Computed values

Cs2LaGdO4 [P-3m1] / DFT (r2SCAN) / Weiss temperature -20 K
CMo₂N₄Ta₃ [P3m1] / DFT (PBEsol) / K_0 363 GPa
La₂LiPuS₅ [Cmc2₁] / r2SCAN shifted to the HSE06 gap / calculated offset of the absorption onset above the band gap 0.38 eV / photon energy at which the direct absorption coefficient reaches 10 μm⁻¹ 3.50 eV / α_direct at λ = 589 nm 3.2 per μm / theoretical maximum power conversion efficiency of a 0.5 μm thick solar cell from direct absorption 20.1 %
(11-20) Al₂Sc surface [P6/mmm], slab thickness = 8.9 Å / DFT (PBEsol) / vacuum work function 4.21 eV
AlCaLaRh₂ [Imm2] / DFT (r2SCAN) / reflectivity for light of wavelength 450 nm 48 % / reflectivity for light of wavelength 550 nm 46 % / reflectivity for light of wavelength 633 nm 49 % / reflectivity for light of wavelength 650 nm 49 %
Ba4Ti11O26 [P1] / DFT (r2SCAN) (remark: signs depend on the cell's orientation) / linear electro-optic coefficient r31 2.50 pm/V / linear electro-optic coefficient r22 1.81 pm/V / linear electro-optic coefficient r32 1.60 pm/V / linear electro-optic coefficient r42 -1.50 pm/V / linear electro-optic coefficient r53 0.88 pm/V / linear electro-optic coefficient r51 -0.65 pm/V
O₈Sr₃Ta₂ [C2/c] / DFT (r2SCAN) / K_0 95 GPa
Ca₃InSb₃ [Pnma] / r2SCAN+rVV10 / ΔE_f -1.00 eV per atom
F₂I₂Nb [Immm] / r2SCAN+rVV10 / shortest Nb–F bond length 1.88 Å / shortest Nb–I bond length 2.76 Å
amorphous Ge34As28Te38 / r2SCAN+rVV10 (remark: a learned potential made the glass) / material density 5.25 g cm⁻³
3c-Fe₇Se₈ / DFT (r2SCAN) / Fe 3d orbital occupancy per atom 6.4 / Fe 3d-band center vs. VBM (occupied states) -3.50 eV / Se 4p orbital occupancy per atom 4.8 / Se 4p-band center vs. VBM (occupied states) -3.66 eV
AgBiCa [P6₃mc], interstitial hydrogen (Hᵢ), at the defect's most favorable μ limit / r2SCAN+rVV10 with HSE06 band edges / formation energy E_f of the defect with charge +1 for a Fermi level at the top of the valence band 1.99 eV / formation energy E_f of the defect with charge 0 for a Fermi level at the top of the valence band 1.39 eV / formation energy E_f of the defect with charge -1 for a Fermi level at the top of the valence band 1.39 eV
InLa₂Mg₃Ni₂ [Cm] / DFT (r2SCAN) / ε_1 at 633 nm -0.02 / imaginary dielectric function ε_2(633 nm) 27
Ag₃Al₂Ca₂ [C2/m] / DFT (r2SCAN) / unscreened Drude ħω_p 4.10 eV / lowest principal unscreened plasma frequency 2.55 eV / lowest plasmon frequency 9.40 eV / Q_LSP (−ε′/ε″) at 633 nm 0.80 / percentage of solar radiation absorbed by an opaque slab 33 % / VLT (10 nm film) 38 %
Na5AgS3 [C2/c] / hybrid DFT (HSE06) / calculated E_gap 2.56 eV
Mg₂Sc₃ [P4/mmm] / DFT (r2SCAN) / magnetization M 0.00 Bohr magnetons per atom
CoO₆PbSe₂ [Pna2₁] / hybrid DFT (HSE06) / magnitude of the largest Co magnetic moment within atomic spheres 2.62 Bohr magnetons
Se₄Tl₃V [I-43m] / DFT (r2SCAN) / ΔE_f -0.66 eV per atom
Cu2HgSnTe2Se2 [C2], Dy on Hg's site, in the growth that favours it most / r2SCAN+rVV10 with HSE06 band edges / formation energy for E_F in the middle of the band gap 1.60 eV
Ge₃Pt₅Ti [Amm2] / PET-OMat-S (machine-learned potential) (remark: without LO-TO splitting) / highest Γ-point phonon frequency 240 1/cm
AlFe₇ [I4/mmm], dilute Mn solute / DFT (r2SCAN) (remark: it replaces Fe; with a chemical potential of 0.0 eV for the replaced atom) / solution energy E_sol (elemental solute reference) 0.27 eV
BaCu₂In₅ [Immm] / DFT (r2SCAN) / K_0 55 GPa
BBaCuNdO₅ [P4bm] / r2SCAN+U / mean atomic volume 12.7 Å3/atom
chalcopyrite AGSe / DFT (r2SCAN) / min. optical phonon freq. at Γ (imag. as negative) 24.83 1/cm
YMnC2 [Cmcm] / DFT (r2SCAN) / C11 488 GPa / C12 67.4 GPa / C13 92.9 GPa / C22 304 GPa / C23 59.6 GPa / C33 363 GPa
PdS₅Ta₂ [Cmcm] / r2SCAN+rVV10 / DOS at the Fermi level 0.048 per eV per atom
Cd₂Sb₂Sr [P-3m1] / r2SCAN+rVV10, corrected for spin-orbit coupling / calculated smallest valence-to-conduction band separation at the same k-point 0.24 eV
R32 Ni3Se2(10-11) on Pm-3m NdB6(111) / r2SCAN+rVV10 / ideal work of separation 1.24 J/m2 / shortest interatomic distance across the interface 2.04 Å / work function difference (Ni₃Se₂ minus NdB₆) 0.48 eV
BaP₄Th₂Zn [Cmcm] / r2SCAN+rVV10 / shortest Zn–P bond length 2.38 Å / shortest Th–P bond length 2.85 Å / shortest Ba–P bond length 3.23 Å
TlCdVF6 [Imma] / r2SCAN+U / magnetization M 0.00 Bohr magnetons per atom
junction between Ga₀.₂₅Al₀.₇₅Sb and InSb₀.₆₂₅As₀.₃₇₅, (001) orientation, at the in-plane lattice constant of In₀.₃₁₂₅Al₀.₆₈₇₅Sb / HSE06 with spin–orbit coupling (remark: a layer has next to no gap) / barrier height for electrons going from Ga0.25Al0.75Sb to InSb0.625As0.375 -1.024 eV / barrier height for holes going from Ga0.25Al0.75Sb to InSb0.625As0.375 -0.167 eV / calculated E_g(Ga0.25Al0.75Sb) 1.167 eV / calculated E_g(InSb0.625As0.375) -0.024 eV
Hf3Fe6H8 [I41/a] / DFT (r2SCAN) / mean atomic volume 9.2 Å3/atom